Calculated properties

| Compound | Symmetry | Theory | Ga–O nearest-neighbor distance [Å] | Ca–O nearest-neighbor distance [Å] | Ba–O nearest-neighbor distance [Å] |
|---|---|---|---|---|---|
| BaCaGa4O8 | Imm2 | r2SCAN | 1.84 | 2.38 | 2.75 |